Computed values

orthorhombic K2Li2TeS (Imma, orthorhombic) / DFT-LDA (remark: doubtful) / hole mass (harmonic mean over directions) 0.946 m_e
SnZrS4, two-dimensional (2D) nanosheet / GGA-PBE / theoretical band gap 0.30 eV